Calculated properties

compound & space group & theory & result \\
\hline
Ta3NbV2N6 (tantalum niobium vanadium nitride) & P-6 & SCAN+rVV10 & conventional cell volume 127.0 Å³; number of atoms in the cell 12 \\
Y2Pd12BiAs (yttrium palladium bismuth arsenide) & I4/mmm & SevenNet-0 (machine-learned potential) & conventional cell volume (Z = 2) 554.9 Å³ \\
TiMo2Co & Imm2 & HSEsol & conventional cell volume 114.2 Å³; number of atoms in the cell 8 \\
SnCaP2O8 & C2/m & r2SCAN+rVV10 & conventional cell volume (24 atoms) 296.4 Å³ \\
Mg3Al intermetallic & Pm-3m & r2SCAN+rVV10 & conventional cell volume (4 atoms) 82.38 Å³ \\
GeSi2N4 & P21/m & GFN1-xTB (tight binding) & conventional cell volume 165.7 Å³; number of formula units Z 2 \\
2H-WSe2 & P63/mmc & PET-OMat-S+D3(BJ) (machine-learned potential) & conventional cell volume 120.0 Å³; number of formula units Z 2 \\
Pt5Pd & P4/mmm & r²SCAN & conventional cell volume 91.21 Å³; number of atoms in the cell 6 \\
wurtzite ZnO & P63mc & r²SCAN & conventional cell volume 47.51 Å³; number of formula units Z 2; volume per atom 11.88 Å³ \\
HgGa2Br8 (mercury gallium bromide) & C2/m & r2SCAN+rVV10 & conventional cell volume 698.3 Å³; number of formula units Z 2 \\
AgCuPdO2 (silver copper palladium oxide) & P-1 & r²SCAN & conventional cell volume (Z = 16) 1023 Å³ \\
Sc3BiN2 & P63/mmc & PET-OMat-S (machine-learned potential) & conventional cell volume 188.9 Å³; number of formula units Z 2 \\
MgAu2ZnGa intermetallic & P3m1 & r²SCAN & conventional cell volume 90.95 Å³; number of atoms in the cell 5; volume per atom 18.19 Å³ \\
ZnCdCa2Se2S2 & C2 & PET-MAD-S 1.6 (machine-learned potential) & conventional cell volume 450.9 Å³; number of formula units Z 2; volume per atom 28.18 Å³ \\
zirconium silicon telluride & P4/nmm & GGA-PBEsol & conventional cell volume (6 atoms) 124.7 Å³ \\
Lu4Nb3VO16 (lutetium niobium vanadium oxide) & P1 & r2SCAN+rVV10 & conventional cell volume (Z = 1) 279.4 Å³ \\
Mg5Be11Ga2Te18 (magnesium beryllium gallium telluride) & P1 & HSEsol & conventional cell volume (36 atoms) 918.4 Å³ \\
Sr3PbTe4 & Pm-3m & r2SCAN+rVV10 & conventional cell volume (8 atoms) 290.9 Å³ \\
Sr16Ag2Zr3Ti11O46(O2) & P1 & r2SCANh & conventional cell volume 1000 Å³; number of formula units Z 1; volume per atom 12.50 Å³ \\
TlI & Fm-3m & r²SCAN & conventional cell volume 350.6 Å³; number of atoms in the cell 8; volume per atom 43.83 Å³ \\
Sc3InGa2N6 (scandium indium gallium nitride) & P3m1 & PET-OMat-S+D3(BJ) (machine-learned potential) & conventional cell volume (Z = 1) 131.0 Å³ \\
Li2SOH2 & Pmn21 & HSE & conventional cell volume 132.7 Å³; number of atoms in the cell 12 \\
Cu2HgSnS4 (copper mercury tin sulfide) & I-42m & LDA+U & conventional cell volume (Z = 2) 325.9 Å³ \\
Ti6O (titanium oxide) & Cmmm & GGA-PBEsol & conventional cell volume 203.1 Å³; number of atoms in the cell 14; volume per atom 14.51 Å³ \\